Computed values

La₄SiAsSe₂ (P2/m)
functional: r²SCAN+rVV10
elastic constant (C11): 121 GPa
elastic constant (C12): 37.0 GPa
elastic constant (C13): 50.0 GPa
elastic constant (C22): 121 GPa
elastic constant (C23): 50.6 GPa
elastic constant (C33): 102 GPa

Y₂In₂Al (C2/m)
functional: DFT (r2SCAN)
elastic constant (C44): 60.8 GPa
elastic constant (C55): 33.8 GPa
elastic constant (C66): 41.0 GPa
elastic constant (C15): 1.6 GPa
elastic constant (C25): 1.7 GPa
elastic constant (C35): 2.0 GPa